Task: estimate the PBEsol result for monoclinic I5In2K3 [C2/m].
Answer: mean electronic relative permittivity 4.341 and long-wavelength refractive index (mean over directions) 2.084

Task: estimate the optB88-vdW result for trigonal Ge4Ni7Pt [P-3m1].
Answer: density of states within about 0.4 eV of the Fermi level 0.532 states/eV per atom

Q: What does HSE06 give for Cr in an interstitial position in rhombohedral BaO3Ti?
A: The transition level above valence band (+6/+5) is 0.12 eV, the transition level below conduction band (+6/+5) is 4.08 eV, the transition level above valence band (+5/+3) is 0.69 eV, the transition level below conduction band (+5/+3) is 3.51 eV, the transition level above valence band (+3/+2) is 1.68 eV and the transition level below conduction band (+3/+2) is 2.52 eV.

Q: What does r2SCAN+rVV10 give for C32H20Cu2Mo4N4O17 [P-1]?
A: The elastic constant (C44) is 14.7 GPa, the elastic constant (C55) is 7.8 GPa, the elastic constant (C66) is 11.4 GPa, the elastic constant (C14) is 0.7 GPa, the elastic constant (C15) is 1.5 GPa and the elastic constant (C16) is -5.6 GPa.

Q: What does r2SCAN give for Y3Ru8B6 [Fmmm]?
A: The density is 8.32 g/cm³.

Q: What does r2SCAN give for monoclinic Cr3K2O10 [P21/c]?
A: The energy above hull is 17 meV/atom, the cohesive energy is 4.63 eV/atom and the density is 2.73 g/cm³.

Q: What does r2SCAN+rVV10 give for a (010)-oriented orthorhombic Hg2In5Te2 surface [Cmce]?
A: The work function is 4.0 eV.

Q: What does r2SCAN+rVV10 give for triclinic Ga2NiTe4 [P1] (600 K)?
A: The frequency below which heat is carried (50%) is 35 cm-1 and the frequency below which heat is carried (90%) is 65 cm-1.